Simulation summary

| crystal | symmetry | theory | modulus of elasticity in shear (isotropic) [GPa] | isotropic Young's modulus [GPa] | isotropic Poisson ratio ν | elastic tensor component C11 [GPa] | elastic tensor component C12 [GPa] | elastic tensor component C13 [GPa] | measured |
|---|---|---|---|---|---|---|---|---|---|
| Cd1 P2 Si1 | No. 122 | AM05 | 41.2 | 106 | 0.283 | 122 | 59.1 | 64.4 | - |
| delta-WC | - | vdW-DF3-opt2 | 287 | 694 | 0.209 | 715 | 239 | 179 | shear modulus = 262 GPa (298 K), Young's modulus = 696 GPa (simple hexagonal), Poisson's ratio = 0.22 (hexagonal), C11 = 720 GPa (single crystal), C12 = 254 GPa (single crystal), C13 = 267 GPa (single crystal) |
| In | I4/mmm | MS2 | 8.83 | 24.9 | 0.409 | 69.4 | 28.9 | 40.5 | shear modulus = 3.73 GPa (face-centred tetragonal), Young's modulus = 10.7 GPa (298 K), Poisson's ratio = 0.45 (tetragonal), C11 = 44.5 GPa (single crystal, 293 K), C12 = 40.06 GPa (tetragonal, single crystal, 300 K, adiabatic), C13 = 40.5 GPa (single crystal, 293 K) |
| zinc-blende ZnS | F-43m | BLYP | 32.7 | 83.1 | 0.271 | 88.2 | 46.6 | 46.6 | shear modulus = 33 GPa (cubic, polycrystal, 293 K), Young's modulus = 74.5 GPa (zinc blende), Poisson's ratio = 0.32 (polycrystal, 293 K, multispectral grade), C11 = 104 GPa (cubic, single crystal), C12 = 65.3 GPa (cubic, 293 K) |